Calculated properties

Formula, Space group, System, Theory, Cell volume per atom [Å^3/atom]
Au2GaAl3, P-4m2, -, DFT (r2SCAN), 18
trigonal F9 Mg2 Tl3 Zn1, "P-3m1, No. 164", -, DFT (r2SCAN), 14
monoclinic As6 Ra1 Sr1, "Cm, No. 8", -, r²SCAN+rVV10, 27
InAlN2, R-3m, at 5 GPa, SCAN, 10